Calculated properties

Within PBEsol, LaCuGe₂Si in I4mm, No. 107 is found to have a unit cell volume (10 atoms) of 184.8 Å³.

Within CHGNet 0.3.0 (machine-learned potential), PtSeO₄ in Cmcm, No. 63 is found to have a unit cell volume of 302.2 Å³ and a number of atoms in the cell of 24.

HfSnO₄ in I4₁/amd, No. 141 was studied in r2SCAN, where its unit cell volume (Z = 4) equals 309.1 Å³ and its volume per atom equals 12.88 Å³.

Within PBEsol, LiAg3Sr4As4 in I-42m is found to have a unit cell volume of 562.8 Å³ and a number of formula units Z of 2.

Within PET-OMat-S (machine-learned potential), Ga₂ScAlN₄ in R3m, No. 160 is found to have a unit cell volume (hexagonal axes) of 237.1 Å³ and a number of formula units Z of 3.

NdZnSbO in P4/nmm, No. 129 was studied in HSEsol, where its unit cell volume (Z = 2) equals 161.5 Å³.

Na2Cu4S3 in C2/m was studied in r2SCAN, where its unit cell volume equals 587.9 Å³ and its number of atoms in the cell equals 36.

Within r2SCAN, Fe₂B₃ in P6₃/mmc, No. 194 is found to have a unit cell volume of 77.40 Å³, a number of atoms in the cell of 10 and a volume per atom of 7.740 Å³.

Na₃BaNbO₅ in C2/m, No. 12 was studied in r2SCAN+rVV10, where its unit cell volume equals 590.0 Å³ and its number of atoms in the cell equals 40.

Within LDA, NaBrF₆ in R3̄m, No. 166 is found to have a unit cell volume (hexagonal axes, 24 atoms) of 335.8 Å³ and a volume per atom of 13.99 Å³.

SrTiO₃ in R3m, No. 160 was studied in LDA, where its unit cell volume (hexagonal axes) equals 173.2 Å³ and its number of formula units Z equals 3.

AcAu2Cd4 in P42/mnm was studied in r2SCAN, where its unit cell volume (Z = 2) equals 326.9 Å³.

Within PET-OMat-S (machine-learned potential), Mg₂Cd₃S₄Te in I4̄m2, No. 119 is found to have a unit cell volume of 533.2 Å³ and a number of formula units Z of 2.

C₂H₆Hg in P2₁/c, No. 14 was studied in HSE06+D3, where its unit cell volume equals 405.0 Å³, its number of atoms in the cell equals 36 and its volume per atom equals 11.25 Å³.

Within r2SCAN, Pt₄Au₂Si₇ in C2/m, No. 12 is found to have a unit cell volume of 429.0 Å³ and a number of formula units Z of 2.

Within r2SCAN+rVV10, PtAl2I2 in P-3m1 is found to have a unit cell volume (Z = 1) of 146.8 Å³.

Within r2SCAN, MgTi4S8 in C2/m is found to have a unit cell volume of 501.0 Å³ and a number of formula units Z of 2.

ordered Ga₀.₅Al₀.₅Sb₀.₂₅As₀.₇₅ in P4̄m2, No. 115 was studied in SCAN, where its unit cell volume (8 atoms) equals 194.5 Å³.

Within RPBE, TiMoN in P3m1, No. 156 is found to have a unit cell volume (Z = 1) of 37.56 Å³.

YRuO₃ in Cmcm, No. 63 was studied in r2SCAN, where its unit cell volume (Z = 4) equals 223.8 Å³.

Within r2SCAN, Hf2Cr3Mn in C2/m is found to have a unit cell volume (Z = 2) of 191.5 Å³.

Sr2CaAu in Pnma was studied in r2SCAN, where its unit cell volume (16 atoms) equals 614.9 Å³.

Pb2SSe in I41/amd was studied in r2SCAN+rVV10, where its unit cell volume equals 441.6 Å³, its number of formula units Z equals 4 and its volume per atom equals 27.60 Å³.

Ruddlesden–Popper SrTb₂Fe₂O₇ was studied in r2SCAN+U, where its unit cell volume equals 592.8 Å³ and its number of atoms in the cell equals 48.

Within r2SCANh, Li₂Al₂SiS₆ in C2, No. 5 is found to have a unit cell volume (22 atoms) of 446.6 Å³ and a volume per atom of 20.30 Å³.

Y₄Au₃Zn in P4/mmm, No. 123 was studied in vdW-DF3-opt1, where its unit cell volume (Z = 1) equals 178.1 Å³.

Within r2SCAN, Co2Ir in P-3m1 is found to have a unit cell volume (Z = 2) of 73.32 Å³ and a volume per atom of 12.22 Å³.

CaPr₂Si₂ in P4/mbm, No. 127 was studied in r2SCAN, where its unit cell volume equals 266.9 Å³ and its number of atoms in the cell equals 10.

W₅B₂₁ in P6₃/m, No. 176 was studied in revTPSS, where its unit cell volume equals 438.4 Å³, its number of atoms in the cell equals 52 and its volume per atom equals 8.430 Å³.

SrAgP in P6₃/mmc, No. 194 was studied in SCAN+rVV10, where its unit cell volume (6 atoms) equals 137.7 Å³.

ordered Hf₀.₈Zr₀.₂ in I4/m, No. 87 was studied in r2SCAN+D3(BJ)+SOC, where its unit cell volume (10 atoms) equals 222.2 Å³.

Within r2SCAN, LiTa3Ru4 in I4/mmm is found to have a unit cell volume (16 atoms) of 238.9 Å³ and a volume per atom of 14.93 Å³.